Computed values

Crystal  Space group  System  Functional  Remark  Result
rhombohedral Cu$_{3}$TaTeS$_{3}$  No. 160  -  r2SCAN  -  electron Fröhlich coupling constant 0.139; polaron binding energy E$_{pol}$ (electron) 5.9 meV; electron-polaron mass m$_{pol}$ 1.2 m_0; Fröhlich polaron coupling constant for holes 0.102; polaron binding energy for holes 4.3 meV; effective mass of the hole polaron 0.73 m_0
monoclinic lanthanum calcium oxyborate (Ca$_{4}$LaO(BO$_{3}$)$_{3}$)  No. 8  -  HSE06  -  calculated bandgap energy 6.06 eV
tetragonal SrZnPF  No. 129  F vacancy, in the growth that favours it most  r²SCAN with HSE06 band edges  -  midgap formation energy 0.42 eV
monoclinic Ca$_{5}$Au$_{4}$  No. 14  -  r2SCAN  -  Au 5d PDOS per atom integrated over occupied states 9.9; centroid of the occupied Au 5d PDOS (E$_{F}$ = 0) -4.82 eV
rhombohedral ScZr$_{4}$Ni$_{5}$Sn$_{5}$  No. 160  -  r2SCAN  -  NN Ni–Sn separation 2.63 angstrom; NN Zr–Ni separation 2.63 angstrom; NN Sc–Ni separation 2.66 angstrom
double perovskite La$_{2}$CoIrO$_{6}$  -  -  r2SCAN  -  magnetization M 0.40 Bohr magnetons per atom
Pb2SnSiSb4  I-4  at 1.5 GPa  r2SCAN  -  volumetric change -2.642 %
orthorhombic Zr$_{2}$NbRh$_{5}$  No. 55  -  r2SCAN  -  interband ε$_{2}$ at 3 eV 22; interband ε$_{2}$ at 5 eV 15
amorphous La$_{32.1}$Hf$_{6.6}$O$_{61.3}$  -  -  r²SCAN+rVV10  a learned potential made the glass; this method failed its lab check; its conductivities tend to be low  k$_{AF}$ (T = 100 K) 0.452 W/(m·K); k$_{AF}$ (T = 150 K) 0.587 W/(m·K); k$_{AF}$ (T = 200 K) 0.672 W/(m·K); k$_{AF}$ (T = 250 K) 0.727 W/(m·K); k$_{AF}$ (T = 400 K) 0.805 W/(m·K); k$_{AF}$ (T = 500 K) 0.826 W/(m·K)
YZn11Al  C2/m  -  r2SCAN  -  C46 0.1 GPa
Ti3S5  C2/c  -  WC  -  volume 17.5 Å³/atom
Hf2ZrCu4Ge4  Immm  -  r2SCAN  -  interband ε$_{2}$ at 3 eV 19; interband ε$_{2}$ at 5 eV 11
hexagonal Nb$_{2}$Mn$_{3}$Ni  No. 194  -  r2SCAN  -  bulk modulus B$_{0}$ 134 GPa
tetragonal V$_{4}$Ru$_{5}$Cu  No. 123  -  r2SCAN  -  bare Drude plasma energy 3.70 eV; smallest principal value of unscreened ħω_p 2.28 eV; lowest plasmon frequency 11.03 eV; solar absorptance α$_{s}$ (opaque) 36 %; visible transmittance T$_{vis}$ at a film thickness of 10 nm 8 %; spectral width of the hyperbolic regime 0.00 eV
cubic Ni$_{2}$In  No. 227  -  optB88-vdW  -  density of electronic states g(E) within roughly 0.2 eV on either side of the Fermi level 1.377 states/eV per atom
perovskite sodium magnesium fluoride  No. 62  valence-band holes  HSE06 + SOC  The holes are so heavy that they may hop rather than move in bands, which the calculation assumes  Seebeck coefficient at 300 K and a carrier concentration of 1e+18 cm⁻³ 874 uV/K; Seebeck coefficient at 300 K and a carrier concentration of 1e+19 cm⁻³ 676 uV/K; Seebeck coefficient at 300 K and a carrier concentration of 1e+20 cm⁻³ 477 uV/K; Seebeck coefficient at 300 K and a carrier concentration of 1e+21 cm⁻³ 280 uV/K
Ta$_{0.5}$Ti$_{0.5}$C  No. 225  random substitutional alloy  r2SCAN  -  ΔE$_{mix}$ -60.9 meV per atom; interaction parameter Ω -0.487 eV per shared site; mass density 9.85 g cm⁻³; unit-cell volume increase over the Vegard value 0.4 %
VGe2  P6222  -  PET-OMat-S (machine-learned potential)  -  elastic stiffness constant C$_{44}$ 91.71 GPa; Poisson's ratio from the Hill-averaged bulk and shear moduli 0.218; polycrystalline P-wave velocity 5.869 km/s; polycrystalline transverse sound velocity 3.524 km/s; θ$_{D}$ from the mean sound velocity 472.0 K
Ga3AsTeSe2  Cm  -  r²SCAN+rVV10  -  conduction-band effective mass along b 0.10 m_0; electron effective mass m$_{e}$* along the c direction 0.11 m_0; effective electron mass along a* 0.19 m_0
CH10BN3  I41/amd  -  r²SCAN+rVV10  -  C 2p PDOS per atom integrated over occupied states 1.8; occupied C 2p band center relative to the valence band maximum -6.15 eV; H 1s PDOS per atom integrated over occupied states 0.7; occupied H 1s band center relative to the valence band maximum -4.42 eV; B 2p PDOS per atom integrated over occupied states 2.9; occupied B 2p band center relative to the valence band maximum -0.95 eV
orthorhombic LuNiB$_{4}$  No. 55  -  r2SCAN  -  shortest B–B bond length 1.71 angstrom; NN Ni–B separation 2.19 angstrom; NN Lu–B separation 2.53 angstrom
Pb5S4Te  R-3m  -  HSE06  -  volume 28.0 Å³/atom
monoclinic TiSbSe$_{4}$  No. 12  -  r²SCAN+rVV10  -  interband ε$_{2}$ at 0.5 eV 1.5; interband ε$_{2}$ at 0.75 eV 4.5; interband ε$_{2}$ at 1 eV 13; interband ε$_{2}$ at 1.25 eV 16; interband ε$_{2}$ at 1.5 eV 9.4; interband ε$_{2}$ at 2 eV 7.8
orthorhombic Rb$_{2}$LiTiF$_{6}$  No. 71  -  r²SCAN+U shifted to the HSE06 gap  -  lowest photon energy with direct absorption coefficient α$_{dir}$ ≥ 10 μm⁻¹ 7.94 eV; linear absorption coefficient (direct transitions, 589 nm) 0.00 per μm; photovoltaic efficiency limit of a 0.5 μm film from direct optical transitions 0.3 %